[r2SCAN+rVV10] Pm-3m SrMnO3(110) on Pnma LaGaO3(001): shortest interatomic distance across the interface = 1.88 Å
[r2SCAN+rVV10] anti-Ruddlesden-Popper Na4OI2(001) covered by trigonal TiSe2(0001): shortest interatomic distance across the interface = 3.54 Å, interfacial dipole shift = 0.882 eV
[r2SCAN+rVV10] orthorhombic RuAs2(101) covered by hexagonal LaGa2(10-12): shortest interatomic distance across the interface = 2.48 Å, interfacial dipole shift = -1.93 eV
[r2SCAN+rVV10] monoclinic In2Ge2O7(010) covered by hexagonal Ti(0001), coincidence cell 3: shortest interatomic distance across the interface = 1.91 Å, interfacial dipole shift = 0.461 eV